r²SCAN with HSE06 band edges predicts that Ni on Mg's site in MgBe2S3 (space group Cc) has an E(+/0) - E_VBM of 0.58 eV, an E_CBM - E(+/0) of 3.54 eV, an E(0/-) - E_VBM of 2.75 eV and an E_CBM - E(0/-) of 1.37 eV. DFT-PBEsol gives oxygen substituting for phosphorus in In5P2AsSb2 (space group No. 8) (1/6 substitution) a ΔE_sub of -0.85 eV. In the lab, LiNbO3 (R3c) shows a surface electron affinity of 1.5 eV. DFT-r2SCAN predicts that a paraelectric LiNbO3(11-26) slab (remark: a learned potential puts a cut that couldn't be used 0.10 J/m² lower; the crystal distorts in a learned potential) has a surface electron affinity χ from a semilocal functional of 4.49 eV and a surface ionisation energy I at the semilocal level of 7.47 eV. r²SCAN+U predicts that KAg2UCl8 (space group P-1) has an effective mass of holes at 11° to the b-axis of 2.0 mₑ and a mh* at 14° from [101] of 6.6 mₑ. r²SCAN+SOC gives K3Y3ZrSe8 (space group No. 166) a SOC-induced valence-band spin splitting of 0.00 meV, a valence-band linear Rashba/Dresselhaus spin-splitting coefficient of 0.00 eV Å, a conduction band spin-splitting energy of 0.00 meV and a SOC-induced spin-splitting parameter α (conduction band) of 0.00 eV Å. r²SCAN+rVV10 predicts that a C13H10CdFNO5(011) slab (space group No. 2) (terminated by H over CH2) has a mean of the two principal surface stresses (tension positive) of 0.1 N/m. DFT-r2SCAN gives U2PN2 (space group No. 164) a volume-normalised absorption cross-section of a small spherical particle in water over 400–700 nm of 9.8 μm²/μm³ and a volume-normalised absorption cross-section of a small spherical particle in water over 700–1350 nm of 5.6 μm²/μm³. r²SCAN+SOC predicts that ScIrSi (space group No. 62) (remark: The undoped crystal's own electrons and holes change the coefficient by 10 μV/K or more up to 10²¹ per cm³ at 300 K, up to 10²¹ at 600 K and up to 10²¹ at 900 K, and the second set's often at heavier doping and lower temperature too. Those values, of which some even have their sign reversed, hang on the overlap, and on giving electrons and holes the same relaxation time. HSE06 gives these bands no gap) has a Seebeck coefficient at zero doping and T = 300 K of -7 uV/K, a Seebeck coefficient at zero doping and T = 600 K of -10 uV/K and a Seebeck coefficient at zero doping and T = 900 K of -11 uV/K. DFT-r2SCAN predicts that Pr3Si6N11 (space group No. 100) has a frequency of the highest phonon mode of 1181 cm^-1, a maximum ωLO(Γ) of 1181 cm^-1, an arithmetic mean of the phonon frequencies of 513 cm^-1, a Debye temperature from the first moment of the phonon density of states of 985 K, a largest phonon band gap of 99 cm^-1 and an E_ZPE of 95.5 meV per atom. r²SCAN with HSE06 band edges predicts that Be on Al's site in AlF3 (space group Cmcm) (site 4a at 0 0 0) (remark: further charges may be stable) has a zero-phonon line energy E_ZPL for capture of an electron by the defect with charge 0 of 6.45 eV, a Franck–Condon shift for electron capture at charge 0 of 2.19 eV, an avg. phonon energy (e⁻ capture at q = 0) of 64 meV, a lower limit of the Huang-Rhys parameter for electron capture at q = 0 of 34.4, a classical electron capture barrier for charge state 0 of 2.07 eV and an emission peak energy for radiative electron capture in charge state 0 of 4.26 eV. DFT-r2SCAN gives C10H9BrN2O3 (space group No. 2) a non-SOC r2SCAN band gap of 2.19 eV. DFT-PBEsol gives CaAuF5 (space group No. 2) a lowest zone-centre optic mode frequency (negative when imaginary) of 65.98 cm^-1, a relative permittivity εr (electronic contribution, averaged over directions) of 2.320 and a mean long-wavelength refractive index of 1.523.